DFT results

crystal; symmetry; system; functional; remark; result
Cu5W; R32; on the lattice of WPt5; LAK; -; "spin polarisation near the Fermi level 21.24 %; maximum spin magnetic moment on a single atom 1.987 μB"
Co8SiGe3; Pm-3m; -; r²SCAN; doubtful; "spin polarisation near the Fermi level -71.27 %; maximum spin magnetic moment on a single atom 0.793 μB; ΔH_mix relative to Co2Si (Fm-3m) and Co2Ge (Fm-3m) -7.888 meV per atom"
cubic CaO3V; Pm-3m; -; WC; doubtful: the k-mesh, or the interpolation on it, may be too coarse; "spin polarisation near the Fermi level 10.75 %; maximum spin magnetic moment on a single atom 0.233 μB"
FeMo3; Pm-3n; on the lattice of V3Fe; PBEsol; -; "spin polarisation near the Fermi level 12.93 %; VRH shear modulus G 178.0 GPa; isotropic Young's modulus in the Voigt–Reuss–Hill (VRH) scheme 476.4 GPa; elastic modulus C11 868.9 GPa; elastic modulus C12 303.1 GPa; elastic modulus C44 129.3 GPa"
Co5MnPt4; P4/m; -; PBEsol; -; spin polarisation near the Fermi level -51.25 %
spinel Fe2GeO4; -; -1% biaxial strain in the (111) plane; r²SCAN; -; spin polarisation near the Fermi level -98.82 %
cubic Mn7O12Sr; -; -2% biaxial strain in the (001) plane; PBEsol; -; "spin polarisation near the Fermi level -10.19 %; maximum spin magnetic moment on a single atom 3.744 μB; strain energy per atom 8.825 meV per atom; ⟨σ∥⟩ (tension positive) -6.787 GPa"
KReF6; R-3m; -; PBEsol; -; "spin polarisation near the Fermi level 100 %; maximum spin magnetic moment on a single atom 1.528 μB"
Ca6O8V; I4/mmm; -; OFR2; -; "spin polarisation near the Fermi level 99.97 %; maximum spin magnetic moment on a single atom 0.967 μB"
MoNbO9W; P3m1; -; r²SCAN; -; "spin polarisation near the Fermi level -46.33 %; maximum spin magnetic moment on a single atom 0.175 μB"
AuMn5Pt4; P4/mmm; -; HSE12s; "not the ground state; doubtful"; spin polarisation near the Fermi level 2.45 %
TbPd2Sn; Fm-3m; (110) surface, 4.7 Å film; PBEsol; -; "spin polarisation near the Fermi level -74.11 %; maximum spin magnetic moment on a single atom 5.705 μB"